AuInS2 (P42/m) was studied in MACE-MPA-0 (machine-learned potential), where its unit cell volume (Z = 2) equals 267.7 Å³. Cs3Mn2F9 (P63/mmc) was studied in PBE+U, where its unit cell volume equals 555.8 Å³ and its number of formula units Z equals 2. CrGa4 (Im-3m) was studied in vdW-DF3-opt1, where its unit cell volume (10 atoms) equals 174.4 Å³. Within DFT (PBEsol), Hf5ZrMnMg5 (Imm2) is found to have a cell volume V of 481.4 Å³, a number of atoms in the cell of 24 and a volume per atom of 20.06 Å³. CaB2Se4 (I4/m) was studied in DFT (r2SCAN), where its volume of the conventional unit cell (Z = 2) equals 308.6 Å³. θ-Al2Cu (I4/mcm) was studied in DFT (PBEsol), where its conventional cell volume (12 atoms) equals 173.7 Å³ and its volume per atom equals 14.48 Å³. Within DFT (PBEsol), Cd2ZnTe3 (I-4m2) is found to have a conventional cell volume of 384.4 Å³ and a number of formula units Z of 2. Within DFT (r2SCAN), K3Ca2U3S8 (R-3m) is found to have a cell volume (hexagonal axes, 48 atoms) of 1255 Å³. Al2HfVN4 (R3m) was studied in DFT (PBEsol), where its unit cell volume (hexagonal axes, Z = 3) equals 221.3 Å³. Mn4Ni9Al3B2 (R-3m) was studied in DFT (r2SCAN), where its volume of the conventional unit cell (hexagonal axes) equals 613.4 Å³ and its number of atoms in the cell equals 54. Within DFT (r2SCAN), V2PtGe (P4/mmm) is found to have a conventional cell volume (4 atoms) of 57.28 Å³. hexagonal delafossite CuScO2 was studied in hybrid DFT (HSE06), where its volume of the conventional unit cell (Z = 2) equals 102.2 Å³ and its volume per atom equals 12.78 Å³.